Simulation summary

formula & symmetry & functional & calculated band gap E$_{g}$ [eV] \\
\hline
Tl$_{2}$ZnO$_{2}$Cl$_{4}$ & C2/m, monoclinic & HSE06 & 2.65 \\
Na3AlF6 & P21/c & HSE06 & 9.36 \\